Calculated properties

Au2Si in Fm-3m; DFT (r2SCAN); mean atomic volume: 17.9 A^3/atom
Hg5SSeTe3 in R3m, no. 160, (0001) biaxial strain, ε = -1.6%; SOGGA; mean atomic volume: 30.6 A^3/atom
orthorhombic La$_{2}$CuAu in Amm2; DFT (r2SCAN); mean atomic volume: 26.6 A^3/atom
trigonal CsInNpCl$_{6}$ in P312; r²SCAN+rVV10; mean atomic volume: 37.5 A^3/atom